Simulation summary

* Cs2SrZnCl6 (Fm-3m): r²SCAN+rVV10 shifted to the HSE06 gap onset of direct absorption at 10 per μm 6.68 eV, direct absorption at 589 nm 0.00 per μm, efficiency of an ideal solar cell 0.5 μm thick by direct absorption 0.0 %
* Ba2CdUO6 (Fm-3m): r²SCAN shifted to the HSE06 gap onset of direct absorption at 10 per μm 5.27 eV, direct absorption at 589 nm 0.00 per μm, efficiency of an ideal solar cell 0.5 μm thick by direct absorption 0.0 %
* Cs3AcF7 (Cm): r²SCAN shifted to the HSE06 gap onset of direct absorption at 10 per μm 1.96 eV, efficiency of an ideal solar cell 0.5 μm thick by direct absorption 23.3 %
* cubic KClO4 (F-43m): r²SCAN shifted to the HSE06 gap onset of direct absorption at 10 per μm 9.10 eV, direct absorption at 589 nm 0.00 per μm, efficiency of an ideal solar cell 0.5 μm thick by direct absorption 0.0 %
* Fr2RbYBr6 (Fm-3m): r²SCAN+rVV10 shifted to the HSE06 gap onset of direct absorption at 10 per μm 5.74 eV, direct absorption at 589 nm 0.00 per μm, efficiency of an ideal solar cell 0.5 μm thick by direct absorption 0.0 %
* KY3F10-type KYb3F10: r²SCAN shifted to the HSE06 gap onset of direct absorption at 10 per μm 6.55 eV, direct absorption at 589 nm 0.00 per μm, efficiency of an ideal solar cell 0.5 μm thick by direct absorption 0.0 %
* LiCoC4O4 (P-43m): r²SCAN shifted to the HSE06 gap onset of direct absorption at 10 per μm 5.39 eV, direct absorption at 589 nm 0.00 per μm, efficiency of an ideal solar cell 0.5 μm thick by direct absorption 0.0 %
* LiTl2GaF6 (Fm-3m): r²SCAN shifted to the HSE06 gap onset of direct absorption at 10 per μm 5.48 eV, direct absorption at 589 nm 0.00 per μm, efficiency of an ideal solar cell 0.5 μm thick by direct absorption 0.0 %
* Ba2NiTeO6 (Fm-3m): r²SCAN+U shifted to the HSE06 gap onset of direct absorption at 10 per μm 4.52 eV, direct absorption at 589 nm 0.00 per μm, efficiency of an ideal solar cell 0.5 μm thick by direct absorption 0.2 %
* K4Pa3UO12 (Im-3m): r²SCAN shifted to the HSE06 gap onset of direct absorption at 10 per μm 6.20 eV, direct absorption at 589 nm 0.00 per μm, efficiency of an ideal solar cell 0.5 μm thick by direct absorption 0.0 %
* pyrochlore scandium digermanate: r²SCAN shifted to the HSE06 gap onset of direct absorption at 10 per μm 6.31 eV, direct absorption at 589 nm 0.00 per μm, efficiency of an ideal solar cell 0.5 μm thick by direct absorption 0.0 %
* barium ferroniobate (Ba2FeNbO6) (Fm-3m): r²SCAN+U shifted to the HSE06 gap onset of direct absorption at 10 per μm 3.69 eV, direct absorption at 589 nm 0.00 per μm, efficiency of an ideal solar cell 0.5 μm thick by direct absorption 1.7 %
* K2NpTiO6 (Fm-3m): r²SCAN shifted to the HSE06 gap onset of direct absorption at 10 per μm 3.78 eV, direct absorption at 589 nm 0.00 per μm, efficiency of an ideal solar cell 0.5 μm thick by direct absorption 0.6 %
* C14H16N2O (P-1): r²SCAN+rVV10 shifted to the HSE06 gap onset of direct absorption at 10 per μm 3.36 eV, direct absorption at 589 nm 0.00 per μm, efficiency of an ideal solar cell 0.5 μm thick by direct absorption 2.2 %
* NaSrRhH6 (F-43m): r²SCAN shifted to the HSE06 gap onset of direct absorption at 10 per μm 5.22 eV, direct absorption at 589 nm 0.00 per μm, efficiency of an ideal solar cell 0.5 μm thick by direct absorption 0.0 %